First-principles data

We ran r²SCAN+rVV10 on the Ni (111)/Ca-terminated orthorhombic perovskite-structured CaZrO$_{3}$ (010) interface (remark: this method failed a lab check: a work of adhesion's change between two substrates) and found that its interface separation energy is 1.46 J m-2, its interfacial work of adhesion (bounded above by 2γ of the metal) is 1.46 J m-2 and its contact angle (CA) is 114 deg.